Calculated properties

Crystal; Symmetry; Method; Result
Sr3Fe2O8; R-3m; r2SCAN+U; "unit cell volume (hexagonal axes) 531.2 Å³; number of atoms in the cell 39"
cubic YAl3 (yttrium trialuminide); #225; rev-vdW-DF2; unit cell volume (Z = 4) 324.3 Å³
orthorhombic CoFeVO5; #62; r2SCAN; "volume of the conventional unit cell 401.3 Å³; number of formula units Z 4"
trigonal Ag2PdI6; #162; r2SCAN+rVV10; "volume of the unit cell 304.7 Å³; number of atoms in the cell 9"
monoclinic ThCO; #12; PBE; unit cell volume (Z = 4) 185.3 Å³
PdAu5Zn4; P4/mmm; r2SCAN; "unit cell volume 157.0 Å³; number of formula units Z 1"
monoclinic CrVTe4; #14; r2SCAN+rVV10; conventional cell volume (60 atoms) 1522 Å³
tetragonal HfTi4Mn5; #123; r2SCAN; "unit cell volume 150.1 Å³; number of formula units Z 1; volume per atom 15.01 Å³"
rhombohedral Ba3Bi2; #167; r2SCAN+rVV10; "volume of the unit cell (hexagonal axes) 1597 Å³; number of formula units Z 6"
tetragonal Sc2BGe2; #139; PET-OMAD-S (machine-learned potential); unit cell volume (10 atoms) 179.3 Å³
tetragonal Au2CuSb; #123; r2SCAN; volume of the conventional unit cell (4 atoms) 73.37 Å³
monoclinic Hf2Ni5Cu2; #12; r2SCAN; "unit cell volume (Z = 2) 229.1 Å³; volume per atom 12.73 Å³"